Calculated properties

Within r²SCAN shifted to the HSE06 gap, Ag(BF4)Cl (space group P4/nmm) is found to have a high-frequency relative permittivity of 13.2, a long-wavelength birefringence of 4.182, a 589 nm birefringence of 0.969, an E_onset (direct absorption, α = 1/μm) of 1.53 eV and a calculated E_onset − Eg of 0.11 eV. Within r²SCAN+U and HSE06, Mg2NiNb2O8 (space group C2/c) is found to have a high-frequency relative permittivity of 4.15, an ionic contribution to the dielectric constant of 10.8, a n of 2.04, an optical birefringence of 0.077, an electronic zero-frequency reflectivity R(0) of 0.117 and an electronic contribution to the polarizability of 17.4 Å³ per formula unit. Within HSE, AgBiW2O8 (silver bismuth tungstate) (space group I-4) is found to have a high-frequency relative permittivity of 4.67, a n of 2.16, an optical birefringence of 0.063, an electronic zero-frequency reflectivity R(0) of 0.135 and an electronic contribution to the polarizability of 21.2 Å³ per formula unit. Within r²SCAN and r²SCAN+rVV10, BaAg2GeSe2S2 (space group C2) is found to have a high-frequency relative permittivity of 6.55, an ionic contribution to the dielectric constant of 5.88, a n of 2.56, an optical birefringence of 0.219, an electronic zero-frequency reflectivity R(0) of 0.192 and an electronic contribution to the polarizability of 30.8 Å³ per formula unit. Within HSE, Li2SeO4·H2O (space group P21) is found to have a high-frequency relative permittivity of 2.28, a n of 1.51, an optical birefringence of 0.035, an electronic zero-frequency reflectivity R(0) of 0.041 and an electronic contribution to the polarizability of 8.00 Å³ per formula unit. BaNbO2(AsO4) (space group P21/c) was studied in HSE, where its high-frequency relative permittivity equals 3.21, its n equals 1.79, its optical birefringence equals 0.090, its electronic zero-frequency reflectivity R(0) equals 0.080 and its electronic contribution to the polarizability equals 14.2 Å³ per formula unit. AgBiSnS4 (space group Imma) was studied in HSE, where its high-frequency relative permittivity equals 8.05, its n equals 2.84, its optical birefringence equals 0.100, its electronic zero-frequency reflectivity R(0) equals 0.229 and its electronic contribution to the polarizability equals 28.4 Å³ per formula unit. Li4SrP2 (space group R-3m) was studied in r²SCAN, where its high-frequency relative permittivity equals 6.67, its ionic contribution to the dielectric constant equals 8.01, its n equals 2.58, its optical birefringence equals 0.138, its electronic zero-frequency reflectivity R(0) equals 0.195 and its electronic contribution to the polarizability equals 19.5 Å³ per formula unit. Within HSE, NiSn(BO3)2 (space group R-3) is found to have a high-frequency relative permittivity of 3.44, a n of 1.86, an optical birefringence of 0.107, an electronic zero-frequency reflectivity R(0) of 0.090 and an electronic contribution to the polarizability of 10.1 Å³ per formula unit. La3FeGaS7 (space group P63) was studied in HSE, where its high-frequency relative permittivity equals 6.31, its n equals 2.51, its optical birefringence equals 0.018, its electronic zero-frequency reflectivity R(0) equals 0.185 and its electronic contribution to the polarizability equals 41.9 Å³ per formula unit. Within PBEsol+U, SrV3O7 (space group Pmmn) is found to have a high-frequency relative permittivity of 3.97, an ionic contribution to the dielectric constant of 4.53, a n of 1.99, an optical birefringence of 0.093, an electronic zero-frequency reflectivity R(0) of 0.110 and an electronic contribution to the polarizability of 17.7 Å³ per formula unit. Within r²SCAN, SrZn(SeO3)2 (space group P21/c) is found to have a high-frequency relative permittivity of 3.05, an ionic contribution to the dielectric constant of 4.26, a n of 1.75, an optical birefringence of 0.028, an electronic zero-frequency reflectivity R(0) of 0.074 and an electronic contribution to the polarizability of 15.2 Å³ per formula unit.